DFT results

monoclinic C6H12Br2N4NiO2 (space group P2_1/c, monoclinic)
functional: HSE
computed minimum vertical gap between the valence and conduction bands: 4.53 eV

trigonal ZrWTe4 (zirconium tungsten telluride) (space group P312, trigonal)
functional: r2SCAN+rVV10
enthalpy of formation: -0.6 eV per atom

hexagonal LaAuO2 (lanthanum gold oxide) (space group P6_3/mmc, hexagonal)
functional: r²SCAN
occupation n_2p per O atom: 4.8
DOS-weighted average of E − E_VBM over occupied O 2p states: -2.60 eV

orthorhombic intermetallic YMg4Ni (space group Pmma, orthorhombic)
functional: r²SCAN
small-sphere absorption in water over the 400–700 nm range: 19 μm²/μm³
small-sphere absorption in water over the 700–1350 nm range: 4.7 μm²/μm³